Computed values

Within HSE06+D3, rhombohedral sulfur (pressurized to 0.5 GPa) is found to have a lowest q = 0 optical phonon frequency ν_opt (minus sign if imaginary) of 76.92 1/cm. Within PBEsol, orthorhombic CuZn2Si (Pmm2, #25) is found to have a lowest q = 0 optical phonon frequency ν_opt (minus sign if imaginary) of 65.98 1/cm. SiP (C2/m) (+3% uniaxial strain along [010], other dimensions held) was studied in PET-MAD-S 1.6+D3(BJ) (machine-learned potential), where its lowest q = 0 optical phonon frequency ν_opt (minus sign if imaginary) equals 93.13 1/cm. Within MACE-MPA-0 (machine-learned potential), orthorhombic WMoRuCu (Pmm2, #25) is found to have a lowest q = 0 optical phonon frequency ν_opt (minus sign if imaginary) of 57.53 1/cm. Within MACE-MPA-0 (machine-learned potential), LaCu2Sn3 (P6/mmm) is found to have a lowest q = 0 optical phonon frequency ν_opt (minus sign if imaginary) of -47.23 1/cm. tetragonal RuPt (P4/mmm, #123) was studied in AM05, where its lowest q = 0 optical phonon frequency ν_opt (minus sign if imaginary) equals 165.3 1/cm. Within r2SCAN, trigonal AlBP2 (P3m1, #156) (pressurized to 3 GPa) is found to have a lowest q = 0 optical phonon frequency ν_opt (minus sign if imaginary) of 133.6 1/cm, an average lattice thermal conductivity at 300 K of 69.67 W m⁻¹ K⁻¹, a κL (⊥ c, 300 K) of 71.90 W m⁻¹ K⁻¹, a κL,c(300 K) of 65.21 W m⁻¹ K⁻¹ and a direction-averaged lattice contribution to the thermal conductivity at 300 K with every element isotopically pure of 70.78 W m⁻¹ K⁻¹. trigonal CoAuIn3 (P3m1, #156) was studied in MACE-MPA-0 (machine-learned potential), where its lowest q = 0 optical phonon frequency ν_opt (minus sign if imaginary) equals 65.65 1/cm. orthorhombic W2Re (Cmmm, #65) was studied in HSEsol, where its lowest q = 0 optical phonon frequency ν_opt (minus sign if imaginary) equals 73.47 1/cm. tetragonal MgZn2SSe2 (I-4m2, #119) (under biaxial strain of +1% in the (100) plane) was studied in PBEsol, where its lowest q = 0 optical phonon frequency ν_opt (minus sign if imaginary) equals 60.76 1/cm, its average lattice thermal conductivity at 300 K equals 11.44 W m⁻¹ K⁻¹, its κL (⊥ c, 300 K) equals 13.23 W m⁻¹ K⁻¹ and its direction-averaged lattice contribution to the thermal conductivity at 300 K with every element isotopically pure equals 11.93 W m⁻¹ K⁻¹. Within PBEsol, rhombohedral ordered In0.2Ga0.2Al0.6As (R3m, #160) is found to have a lowest q = 0 optical phonon frequency ν_opt (minus sign if imaginary) of 38.60 1/cm, an average lattice thermal conductivity at 300 K of 18.71 W m⁻¹ K⁻¹, a κL (⊥ c, 300 K) of 22.89 W m⁻¹ K⁻¹ and a direction-averaged lattice contribution to the thermal conductivity at 300 K with every element isotopically pure of 18.78 W m⁻¹ K⁻¹. orthorhombic TaSi (Cmcm, #63) was studied in PBEsol, where its lowest q = 0 optical phonon frequency ν_opt (minus sign if imaginary) equals 137.2 1/cm. Within MACE-MPA-0 (machine-learned potential), cubic TaIr2In (Fm-3m, #225) is found to have a lowest q = 0 optical phonon frequency ν_opt (minus sign if imaginary) of 73.37 1/cm. SnSH2 (Cm) was studied in rVV10 (remark: doubtful), where its lowest q = 0 optical phonon frequency ν_opt (minus sign if imaginary) equals 77.77 1/cm. Within PBEsol, K2MgC2O6 (R-3m) is found to have a lowest q = 0 optical phonon frequency ν_opt (minus sign if imaginary) of 70.45 1/cm. Within r2SCAN, orthorhombic ordered Ga0.2Al0.8P0.2As0.8 (Imm2, #44) is found to have a lowest q = 0 optical phonon frequency ν_opt (minus sign if imaginary) of 80.27 1/cm, a direction-averaged optical dielectric constant of 8.530 and a long-wavelength refractive index n∞ averaged over polarisation directions of 2.921.